Calculated properties

AgAsSe2 in R3m, on the lattice of NaAsSe2 | TASK | calculated direct gap Eg,dir 1.013 eV [measured: unstrained AgAsSe2 (rocksalt (B1), Fm-3m): band gap 0.9 eV]
orthorhombic Ni3Gd2Si5 in Ibam, orthorhombic | DFT (r2SCAN) | net magnetization 0.0 Bohr magnetons per atom
tetragonal In3FeSc4 in P4/mmm, tetragonal | DFT (r2SCAN) (remark: metallic, and in good metals electrons carry most of the heat) | bulk-to-shear modulus ratio 2.26 | longitudinal speed of sound 4.52 km s⁻¹ | vt 2.39 km s⁻¹ | average sound velocity 2.67 km s⁻¹ | Debye characteristic temperature 289 K | minimum lattice contribution to the thermal conductivity 0.68 W/(m·K)
C10H15Br2N3Zn in P-1 | r2SCAN+rVV10 | shear modulus 3.8 GPa | Young modulus 10.3 GPa | Poisson ratio (ν) 0.34 | ρ 2.04 g/cc | bulk modulus −V(∂P/∂V) 10.5 GPa | Ranganathan–Ostoja-Starzewski anisotropy index 2.1
double perovskite ScSr2SbO6 in P21/c, monoclinic, electron carriers | r2SCAN with spin–orbit coupling | absolute Seebeck coefficient S(T = 300 K) at doping level N = 1e+18 cm⁻³ -487 uV/K | absolute Seebeck coefficient S(T = 300 K) at doping level N = 1e+19 cm⁻³ -297 uV/K | absolute Seebeck coefficient S(T = 300 K) at doping level N = 1e+20 cm⁻³ -144 uV/K | absolute Seebeck coefficient S(T = 300 K) at doping level N = 1e+21 cm⁻³ -42 uV/K
tetragonal GaZnLiGeP2S2 in P-421m, tetragonal | hybrid DFT (HSE06) | calculated minimum vertical gap between the valence and conduction bands 1.85 eV | ρ 3.55 g/cc | decomposition energy (negative if stable) 52 meV atom⁻¹
monolayer MoSe2 on MoSi2(110) | r2SCAN+rVV10 with HSE06 band edges (remark: this method failed a lab check: a barrier's change between two contacts, against spectra) | n-type Schottky barrier 0.54 eV | p-type Schottky barrier 1.265 eV
trigonal Au3Mg2Sb in P-3m1, trigonal | vdW-DF-cx | calculated Eg 0.0 eV